Computed values

| Crystal | Symmetry | Functional | Density of states at the Fermi level with spin-orbit coupling [per eV per atom] |
|---|---|---|---|
| BaIrCu₂ | R-3m, No. 166 | r²SCAN | 0.53 |
| TaNi15Sb4 | P4/mmm | r²SCAN | 0.69 |